First-principles data

DFT (PBEsol) predicts that LiNaS4SbSc in P2/m, #10 has a cell volume of 158.2 Å³, a number of formula units Z of 1 and a volume per atom of 19.78 Å³. DFT (PBEsol) gives MoPt2 in C2/m, #12 a cell volume of 88.98 Å³ and a number of formula units Z of 2. r2SCAN meta-GGA predicts that S5SiSr2Zn in Cc, #9 has a cell volume (36 atoms) of 870.8 Å³. r2SCAN meta-GGA predicts that Mn4Si3 in P21/c, #14 has a cell volume of 686.6 Å³ and a number of formula units Z of 8. rev-vdW-DF2 predicts that Ge4Sb2Se7 in R-3m has a cell volume (hexagonal axes, Z = 3) of 946.7 Å³. r2SCAN+rVV10 predicts that NdTh in R-3m, #166 has a cell volume (hexagonal axes) of 197.2 Å³ and a number of atoms in the cell of 6. LAK predicts that Mg2BeP2 in P3m1 has a cell volume of 87.85 Å³ and a number of formula units Z of 1. r2SCAN meta-GGA gives scandium aluminate (ScAlO3) in R32, #155 a cell volume (hexagonal axes) of 301.8 Å³, a number of formula units Z of 6 and a volume per atom of 10.06 Å³. r2SCAN+rVV10 gives Ga3PAs2 in Imm2 a cell volume (Z = 2) of 259.8 Å³ and a volume per atom of 21.65 Å³. PET-OMat-S (machine-learned potential) gives AgRu2Ta in Fm-3m, #225 a cell volume (Z = 4) of 251.0 Å³. rev-vdW-DF2 gives CrNbS2Se2 in P2/m, #10 a cell volume of 117.2 Å³ and a number of formula units Z of 1. PET-OMat-S (machine-learned potential) predicts that ZrWSi2 in Pmmm has a cell volume (4 atoms) of 65.05 Å³. r2SCAN+rVV10 gives GeTe4Tm2 in C2/m, #12 a cell volume of 1323 Å³, a number of formula units Z of 6 and a volume per atom of 31.51 Å³. r2SCAN+rVV10 predicts that Ag4Sn3Se8 in R-3m has a cell volume (hexagonal axes, Z = 3) of 1103 Å³. r2SCAN meta-GGA predicts that VW3O8 in Pmmn has a cell volume of 259.7 Å³ and a number of formula units Z of 2. SCAN gives FeSi-type RuSi in P213 a cell volume of 102.2 Å³, a number of formula units Z of 4 and a volume per atom of 12.77 Å³. DFT (PBE) gives NaCl-type ytterbium monoselenide a cell volume of 200.2 Å³, a number of atoms in the cell of 8 and a volume per atom of 25.02 Å³. r2SCAN meta-GGA predicts that Ce3AuS6 in Cmc21 has a cell volume of 955.2 Å³ and a number of atoms in the cell of 40. PET-OMAD-S (machine-learned potential) gives Ge2HfTa2Ti in P4mm, #99 a cell volume of 104.2 Å³ and a number of formula units Z of 1. r2SCAN+D3(BJ) gives NaCl-type mercury telluride a cell volume (Z = 4) of 222.1 Å³ and a volume per atom of 27.76 Å³. r2SCAN meta-GGA gives InIrMgPd in F-43m, #216 a cell volume of 257.9 Å³ and a number of formula units Z of 4. r2SCAN+rVV10 predicts that CaLu2Se4 in I41/amd, #141 has a cell volume (Z = 4) of 737.8 Å³. r2SCAN+rVV10 gives Nb10MnRe in I4/mmm a cell volume of 406.8 Å³, a number of formula units Z of 2 and a volume per atom of 16.95 Å³. OFR2 predicts that linnaeite (tricobalt tetrasulfide) has a cell volume of 810.3 Å³ and a number of formula units Z of 8. DFT (PBE) gives Mo4Ta in Fmmm, #69 a cell volume (Z = 4) of 323.8 Å³. HSE06 hybrid DFT predicts that FeNb2NiSn2 in I-42d, #122 has a cell volume (24 atoms) of 415.0 Å³. r2SCAN meta-GGA predicts that P4Sr3Y2 in Pnma, #62 has a cell volume (Z = 4) of 1019 Å³. DFT (PBEsol) gives Hg3PtSn8 in Pm-3m, #221 a cell volume of 320.5 Å³ and a number of formula units Z of 1. r2SCAN meta-GGA predicts that Be2Li2PSb in P4mm, #99 has a cell volume of 93.08 Å³ and a number of atoms in the cell of 6. rigid-ion Morse (force field) gives Ca3O4Zn in Pm-3m, #221 a cell volume (Z = 1) of 102.5 Å³. DFT (PBEsol) gives Pt4Au2Ag3 in C2/m a cell volume of 286.0 Å³, a number of atoms in the cell of 18 and a volume per atom of 15.89 Å³. r2SCAN+rVV10 gives Zn2InTaN4 in I-42m a cell volume (Z = 2) of 209.4 Å³.